Within r2SCAN, Fe2CoNi (space group P-6m2) (remark: doubtful: it includes the strain energy of another functional's geometry) is found to have an E_f of 0.07 eV/atom. Sr5Sb3F (space group I4/mcm) was studied in r2SCAN+rVV10, where its first-neighbor distance r(Sr–F) equals 2.47 angstrom and its first-neighbor distance r(Sr–Sb) equals 3.22 angstrom. Within r2SCAN, Y₁₀RuAl₃ (space group P6₃/mmc, No. 194) is found to have an interband part of Im ε(ω) at a photon energy of 3 eV of 11 and an interband part of Im ε(ω) at a photon energy of 5 eV of 4.8. A substitutional tin impurity at the bismuth site (Sn_Bi) in Ca₅Bi₃F (space group I4/mcm, No. 140) (Wyckoff site 4a, (x, y, z) = (0, 0, 0.25), atomic chemical potentials minimizing the defect formation energy) was studied in r2SCAN+rVV10 with HSE06 band edges, where its charge-state 0 formation energy (EF at the VB maximum) equals 0.28 eV and its charge-state -1 formation energy (EF at the VB maximum) equals 0.29 eV.